Calculated properties

Formula, Symmetry, Theory, Result
AlCd2, I4/mmm, PET-OMat-S (machine-learned potential), cell volume (6 atoms) 127.1 Å³
Sn6H12N3OP, R3m, r2SCAN+D3(BJ), cell volume (hexagonal axes) 1132 Å³; number of atoms in the cell 69
C6Nb5, P6_3/mcm, DFT (r2SCAN), cell volume (22 atoms) 264.4 Å³
Ni3Zr5, P4/mmm, hybrid DFT (HSE06), cell volume 144.2 Å³; number of atoms in the cell 8
CdHgMgS4Zn, Pmm2, SCAN+rVV10, cell volume (8 atoms) 183.1 Å³; volume per atom 22.89 Å³
Sr4CaSi3, I4/mcm, DFT (r2SCAN), cell volume (Z = 4) 1003 Å³
CeCoGa, Pnma, DFT (r2SCAN), cell volume (Z = 4) 214.9 Å³
Pb8S2SeTe5, P2/m, hybrid DFT (HSE06), cell volume (16 atoms) 507.7 Å³; volume per atom 31.73 Å³
AlTa2Zn, Amm2, DFT (r2SCAN), cell volume (Z = 2) 129.7 Å³
Ag6AsBiO8, R3, DFT (r2SCAN), "cell volume (hexagonal axes, 48 atoms) 687.8 Å³"
Cd5MgS6, P3m1, DFT-PBEsol, cell volume (Z = 1) 293.3 Å³
InMoN2, Pmm2, DFT-PBEsol, cell volume (Z = 1) 52.89 Å³
Al11GaMg17, Cm, DFT (r2SCAN), cell volume (58 atoms) 1141 Å³; volume per atom 19.67 Å³
O6SSrW, P3, SevenNet-0 (machine-learned potential), cell volume (Z = 1) 136.4 Å³; volume per atom 15.15 Å³
Au2La3Zn, P4/mmm, DFT (r2SCAN), cell volume 160.0 Å³; number of formula units Z 1
β-Sb2Te3, -, SevenNet-0+D3(BJ) (machine-learned potential), cell volume 612.6 Å³; number of formula units Z 4
Mg4Mo3O13, I-42m, DFT-PBE, cell volume 652.0 Å³; number of atoms in the cell 40
CsSe4TlY2, P-6m2, DFT-PBEsol, cell volume (Z = 1) 235.3 Å³
N2RuZr, R-3m, DFT-PBEsol, cell volume (hexagonal axes) 124.2 Å³; number of atoms in the cell 12
3R-S2W, -, rev-vdW-DF2, "cell volume (hexagonal axes, 9 atoms) 161.6 Å³"
AgGaSeTe, P4/mmm, MACE-MPA-0 (machine-learned potential), cell volume 94.04 Å³; number of atoms in the cell 4; volume per atom 23.51 Å³
PbSi2Sn, R3m, DFT (r2SCAN), cell volume (hexagonal axes) 681.1 Å³; number of atoms in the cell 24
NaO9Rb2Ta3, P-3m1, r2SCAN+D3(BJ)-ATM, cell volume (15 atoms) 191.6 Å³
Al2Fe2O9V2, P2, PBE+U, cell volume (Z = 2) 386.1 Å³; volume per atom 12.87 Å³